SevenNet-l3i5 (machine-learned potential) run on TlHgInBrCl5 (space group No. 1) finished: conventional cell volume = 300.0 Å³, number of formula units Z = 1
r²SCAN run on TlIn4Br5 (thallium indium bromide) (space group No. 71) finished: unit cell volume (20 atoms) = 731.6 Å³
r²SCAN run on CuAlCr4S8 (copper aluminum chromium sulfide) (space group No. 216) finished: volume of the unit cell = 981.1 Å³, number of atoms in the cell = 56
r²SCAN run on GdFeO3-type BiRhO3 finished: unit cell volume = 243.4 Å³, number of formula units Z = 4
r2SCAN+U+rVV10 run on CdCl2-type CoCl2 finished: cell volume (hexagonal axes) = 187.9 Å³, number of formula units Z = 3, volume per atom = 20.88 Å³
r2SCAN+rVV10 run on Ba-Mn-Sn compound BaMnSn (space group No. 129) finished: unit cell volume (Z = 2) = 183.5 Å³
r²SCAN run on LaNiGe3 (lanthanum nickel germanide) (space group No. 107) finished: unit cell volume (Z = 2) = 187.9 Å³, volume per atom = 18.79 Å³
PET-OMat-S (machine-learned potential) run on Y4Rh3Pd (space group P4/mmm) finished: volume of the unit cell = 164.6 Å³, number of atoms in the cell = 8